formula & space group & method & total magnetic moment per formula unit [μB] \\
\hline
Lu2CdS4 & Fd-3m & DFT (r2SCAN) & 0.00 \\
AlSi$_7$ & I-42m, #121 & DFT-PBE & 0.00 \\
Cs$_2$LiCl$_3$ & Pnma, #62 & r2SCAN0 & 0.00 \\
GdPtSn & Pnma, #62 & DFT (r2SCAN) & 0.00 \\
Th$_2$TiNbSb$_2$ & Immm, #71 & DFT (r2SCAN) & 0.28 \\
GeAsTe & P-3m1, #164 & vdW-DF3-opt2 & 0.00 \\
HfZr$_2$Ga$_2$ & P4/mbm, #127 & DFT (r2SCAN) & 1.04 \\
Fe2Co4ZnAl & P4/mmm & DFT (r2SCAN) & 10.69 \\
LiLa$_2$BiO$_6$ & P2$_1$/c, #14 & DFT (r2SCAN) & 0.00 \\
PaRuSn & C2/m, #12 & DFT (r2SCAN) & 0.00 \\
LaCuTeS & P21/c & DFT (r2SCAN) & 0.00 \\
Rb$_2$FeBr$_5$ & I4mm, #107 & r2SCAN+rVV10 & 0.00 \\
K$_2$ReI$_2$Cl$_4$ & I4/m, #87 & r2SCAN+rVV10 & 0.00 \\
NiGaF$_5$ & I-42d, #122 & r2SCAN+U & 0.00 \\
YCuAlP & R3m & r2SCAN+rVV10 & 0.00 \\
Th8HfS17 & C2/m & DFT (r2SCAN) & 1.08 \\
LiPbF$_3$ & Pm-3m, #221 & DFT (r2SCAN) & 0.00 \\
FeF$_3$ & Cmcm, #63 & r2SCAN+U & 0.00 \\
cubic perovskite CaFeO$_3$ & - & DFT-PBE & 3.47 \\
Zr8Mo4O16(PO5)(PO4)7 & P1 & r2SCAN+U & 0.00 \\
CsNaPbF$_6$ & F-43m, #216 & DFT (r2SCAN) & 0.00 \\
Cs2RbTeF & Imma & DFT (r2SCAN) & 0.00 \\
WI4Cl2 & P-1 & r2SCAN+rVV10 & 0.00 \\
U3Ir3Sb4 & I-43d & DFT-PBE & 1.3 \\